Calculated properties

[r2SCAN+rVV10] CsLiMn2As2 (#129): cell volume = 275.9 Å³, number of formula units Z = 2
[BEEF-vdW] Sc2LiGa2 (#127): cell volume (10 atoms) = 194.8 Å³
[r2SCAN+SOC] LaOs2Hg2C (#123): cell volume (Z = 1) = 109.5 Å³
[DFT (r2SCAN)] RbCeTe2 (R-3m): cell volume (hexagonal axes) = 488.5 Å³, number of atoms in the cell = 12
[DFT (r2SCAN)] HfSnN2 (#166): cell volume (hexagonal axes, Z = 3) = 168.1 Å³
[DFT (PBEsol)] ScInO3 (#155): cell volume (hexagonal axes) = 364.9 Å³, number of atoms in the cell = 30
[DFT (r2SCAN)] LiLaFeTe3 (Cmcm): cell volume (24 atoms) = 631.4 Å³
[DFT (r2SCAN)] Zn2HfGeO6 (P21/c): cell volume (Z = 4) = 486.8 Å³, volume per atom = 12.17 Å³